First-principles data

DFT (r2SCAN) predicts that Ba2Au4Ga3Bi (P-4m2) has a formation energy relative to the convex hull of 52 meV per atom, an E_coh of 3.46 eV/atom, a density of states at the Fermi level of 0.52 per eV per atom, a bare electronic specific heat coefficient γ of 12.2 mJ/(mol K²), a mass density of 10.03 g/cm^3 and a ΔH_f (incl. SOC) of -0.600 eV/atom. DFT (r2SCAN) gives Ni2InAl (P63/mmc) a formation energy relative to the convex hull of 91 meV per atom, an E_coh of 4.18 eV/atom, a density of states at the Fermi level of 0.42 per eV per atom, a bare electronic specific heat coefficient γ of 3.96 mJ/(mol K²) and a mass density of 7.61 g/cm^3. DFT (r2SCAN) gives Mg2IrPd (Fm-3m) a formation energy relative to the convex hull of 39 meV per atom, an E_coh of 4.19 eV/atom, a density of states at the Fermi level of 0.35 per eV per atom, a bare electronic specific heat coefficient γ of 3.32 mJ/(mol K²), a mass density of 9.56 g/cm^3 and a ΔH_f (incl. SOC) of -0.506 eV/atom. DFT (r2SCAN) gives ScRuPdGa (F-43m) a formation energy relative to the convex hull of 0.0 meV per atom, an E_coh of 5.05 eV/atom, a density of states at the Fermi level of 0.20 per eV per atom, a bare electronic specific heat coefficient γ of 1.92 mJ/(mol K²) and a mass density of 8.85 g/cm^3. DFT (r2SCAN) predicts that Hf2Zr6Co3Au (C222) has a formation energy relative to the convex hull of 97 meV per atom, an E_coh of 5.59 eV/atom, a density of states at the Fermi level of 1.03 per eV per atom, a bare electronic specific heat coefficient γ of 29.0 mJ/(mol K²), a mass density of 9.27 g/cm^3 and a ΔH_f (incl. SOC) of -0.235 eV/atom. DFT (r2SCAN) predicts that Ir2Cu3Zn3 (Pmmm) has a formation energy relative to the convex hull of 11 meV per atom, an E_coh of 3.96 eV/atom, a density of states at the Fermi level of 0.25 per eV per atom, a bare electronic specific heat coefficient γ of 4.80 mJ/(mol K²), a mass density of 12.44 g/cm^3 and a ΔH_f (incl. SOC) of -0.156 eV/atom. DFT (r2SCAN) gives CaIrGaSn (Amm2) a formation energy relative to the convex hull of 24 meV per atom, an E_coh of 4.46 eV/atom, a density of states at the Fermi level of 0.38 per eV per atom, a bare electronic specific heat coefficient γ of 3.64 mJ/(mol K²), a mass density of 8.40 g/cm^3 and a ΔH_f (incl. SOC) of -0.628 eV/atom. DFT (r2SCAN) predicts that Y4AgAl (P4/mmm) has a formation energy relative to the convex hull of 36 meV per atom, an E_coh of 4.07 eV/atom, a density of states at the Fermi level of 0.63 per eV per atom, a bare electronic specific heat coefficient γ of 8.88 mJ/(mol K²) and a mass density of 5.03 g/cm^3. DFT (r2SCAN) predicts that Hf3Ni2Pd2P4 (Pm) has a formation energy relative to the convex hull of 34 meV per atom, an E_coh of 5.58 eV/atom, a density of states at the Fermi level of 0.14 per eV per atom, a bare electronic specific heat coefficient γ of 3.5 mJ/(mol K²), a mass density of 9.64 g/cm^3 and a ΔH_f (incl. SOC) of -1.019 eV/atom. DFT (r2SCAN) gives Pd6GaSb (P4/mmm) a formation energy relative to the convex hull of 26 meV per atom, an E_coh of 4.19 eV/atom, a density of states at the Fermi level of 0.26 per eV per atom, a bare electronic specific heat coefficient γ of 4.96 mJ/(mol K²), a mass density of 11.18 g/cm^3 and a ΔH_f (incl. SOC) of -0.438 eV/atom. DFT (r2SCAN) predicts that SrMg6In2 (P4/mmm) has a formation energy relative to the convex hull of 14 meV per atom, an E_coh of 2.07 eV/atom, a density of states at the Fermi level of 0.38 per eV per atom, a bare electronic specific heat coefficient γ of 8.01 mJ/(mol K²) and a mass density of 3.31 g/cm^3. DFT (r2SCAN) gives YRhPdSn (F-43m) a formation energy relative to the convex hull of 70 meV per atom, an E_coh of 5.05 eV/atom, a density of states at the Fermi level of 0.59 per eV per atom, a bare electronic specific heat coefficient γ of 5.56 mJ/(mol K²), a mass density of 9.28 g/cm^3 and a ΔH_f (incl. SOC) of -0.811 eV/atom. DFT (r2SCAN) predicts that Sc4GeAs3 (Pm-3m) has a formation energy relative to the convex hull of 72 meV per atom, an E_coh of 4.92 eV/atom, a density of states at the Fermi level of 0.26 per eV per atom, a bare electronic specific heat coefficient γ of 4.88 mJ/(mol K²) and a mass density of 4.80 g/cm^3. DFT (r2SCAN) predicts that Zr2CuAs (P21/m) has a formation energy relative to the convex hull of 18 meV per atom, an E_coh of 5.35 eV/atom, a density of states at the Fermi level of 0.66 per eV per atom, a bare electronic specific heat coefficient γ of 6.20 mJ/(mol K²) and a mass density of 7.39 g/cm^3. DFT (r2SCAN) gives CoAgZn6 (P-6m2) a formation energy relative to the convex hull of 66 meV per atom, an E_coh of 2.05 eV/atom, a density of states at the Fermi level of 0.39 per eV per atom, a bare electronic specific heat coefficient γ of 7.36 mJ/(mol K²) and a mass density of 8.40 g/cm^3. DFT (r2SCAN) gives SrPt (Pnma) a formation energy relative to the convex hull of 41 meV per atom, an E_coh of 4.60 eV/atom, a density of states at the Fermi level of 0.08 per eV per atom, a bare electronic specific heat coefficient γ of 0.36 mJ/(mol K²), a mass density of 8.88 g/cm^3 and a ΔH_f (incl. SOC) of -0.802 eV/atom. r2SCAN+rVV10 gives La5YSe6 (C2/m) a formation energy relative to the convex hull of 6 meV per atom, an E_coh of 5.71 eV/atom, a density of states at the Fermi level of 0.61 per eV per atom, a bare electronic specific heat coefficient γ of 17.4 mJ/(mol K²) and a mass density of 6.37 g/cm^3. DFT (r2SCAN) gives Ti2Ni3Al (P4/mmm) a formation energy relative to the convex hull of 101 meV per atom, an E_coh of 4.94 eV/atom, a density of states at the Fermi level of 0.90 per eV per atom, a bare electronic specific heat coefficient γ of 12.72 mJ/(mol K²) and a mass density of 6.43 g/cm^3. Measurements on Ti2GaN (hexagonal, P63/mmc) find a density of 5.75 g/cm³ (calculated from lattice parameters). DFT (r2SCAN) gives Ti2GaN (R-3m) a formation energy relative to the convex hull of 51 meV per atom, an E_coh of 5.52 eV/atom, a density of states at the Fermi level of 0.41 per eV per atom, a bare electronic specific heat coefficient γ of 3.88 mJ/(mol K²) and a mass density of 5.77 g/cm^3. r2SCAN+rVV10 gives Zr2Te3 (C2/m) a formation energy relative to the convex hull of 33 meV per atom, an E_coh of 4.94 eV/atom, a density of states at the Fermi level of 0.49 per eV per atom, a bare electronic specific heat coefficient γ of 5.75 mJ/(mol K²), a mass density of 6.66 g/cm^3 and a ΔH_f (incl. SOC) of -1.039 eV/atom. DFT (r2SCAN) predicts that Ta5Mo3 (P2/m) has a formation energy relative to the convex hull of 5 meV per atom, an E_coh of 7.25 eV/atom, a density of states at the Fermi level of 0.77 per eV per atom, a bare electronic specific heat coefficient γ of 14.56 mJ/(mol K²), a mass density of 14.57 g/cm^3 and a ΔH_f (incl. SOC) of -0.171 eV/atom. DFT (r2SCAN) predicts that AgZnGa (P3m1) has a formation energy relative to the convex hull of 70 meV per atom, an E_coh of 2.36 eV/atom, a density of states at the Fermi level of 0.30 per eV per atom, a bare electronic specific heat coefficient γ of 2.10 mJ/(mol K²) and a mass density of 8.28 g/cm^3. r2SCAN+U predicts that BaSr2Cu3O6 (P4/mmm) has a formation energy relative to the convex hull of 121 meV per atom, a density of states at the Fermi level of 0.45 per eV per atom, a bare electronic specific heat coefficient γ of 12.8 mJ/(mol K²) and a mass density of 5.52 g/cm^3. DFT (r2SCAN) gives Ca8Al2Bi (Immm) a formation energy relative to the convex hull of 112 meV per atom, an E_coh of 2.64 eV/atom, a density of states at the Fermi level of 0.53 per eV per atom, a bare electronic specific heat coefficient γ of 13.6 mJ/(mol K²), a mass density of 2.74 g/cm^3 and a ΔH_f (incl. SOC) of -0.256 eV/atom. As measured, PuRu (Pm-3m) has a density of 14.87 g/cm³ (CsCl type, from X-ray cell). DFT (r2SCAN) predicts that CsCl-type PuRu has a formation energy relative to the convex hull of 25 meV per atom, an E_coh of 5.00 eV/atom, a density of states at the Fermi level of 1.53 per eV per atom, a bare electronic specific heat coefficient γ of 7.24 mJ/(mol K²), a mass density of 14.62 g/cm^3 and a ΔH_f (incl. SOC) of -0.305 eV/atom. DFT (r2SCAN) gives YbIn2 (P63/mmc) a formation energy relative to the convex hull of 0.0 meV per atom, an E_coh of 2.85 eV/atom, a density of states at the Fermi level of 0.31 per eV per atom, a bare electronic specific heat coefficient γ of 2.19 mJ/(mol K²), a mass density of 8.52 g/cm^3 and a ΔH_f (incl. SOC) of -0.575 eV/atom. DFT (r2SCAN) gives TiNi6Pd (P4/mmm) a formation energy relative to the convex hull of 100 meV per atom, an E_coh of 4.75 eV/atom, a density of states at the Fermi level of 1.08 per eV per atom, a bare electronic specific heat coefficient γ of 20.40 mJ/(mol K²) and a mass density of 9.09 g/cm^3. DFT (r2SCAN) gives ScHf2NbCo8 (R3m) a formation energy relative to the convex hull of 43 meV per atom, an E_coh of 5.29 eV/atom, a density of states at the Fermi level of 0.70 per eV per atom, a bare electronic specific heat coefficient γ of 19.8 mJ/(mol K²), a mass density of 9.96 g/cm^3 and a ΔH_f (incl. SOC) of -0.206 eV/atom. DFT (r2SCAN) gives Cu2AlGeS4 (I-42m) a formation energy relative to the convex hull of 105 meV per atom, an E_coh of 3.96 eV/atom, a density of states at the Fermi level of 0.32 per eV per atom, a bare electronic specific heat coefficient γ of 6.08 mJ/(mol K²) and a mass density of 3.82 g/cm^3. DFT (r2SCAN) gives Nb2RhPt (P4/mmm) a formation energy relative to the convex hull of 0.0 meV per atom, an E_coh of 6.61 eV/atom, a density of states at the Fermi level of 0.71 per eV per atom, a bare electronic specific heat coefficient γ of 6.72 mJ/(mol K²), a mass density of 12.65 g/cm^3 and a ΔH_f (incl. SOC) of -0.608 eV/atom. DFT (r2SCAN) gives Ba3Cu2Ga4 (P-6m2) a formation energy relative to the convex hull of 63 meV per atom, an E_coh of 3.16 eV/atom, a density of states at the Fermi level of 0.58 per eV per atom, a bare electronic specific heat coefficient γ of 12.33 mJ/(mol K²) and a mass density of 5.50 g/cm^3. DFT (r2SCAN) gives Y3Mg2Au3Sn (Amm2) a formation energy relative to the convex hull of 0.0 meV per atom, an E_coh of 4.08 eV/atom, a density of states at the Fermi level of 0.47 per eV per atom, a bare electronic specific heat coefficient γ of 9.99 mJ/(mol K²), a mass density of 8.34 g/cm^3 and a ΔH_f (incl. SOC) of -0.848 eV/atom.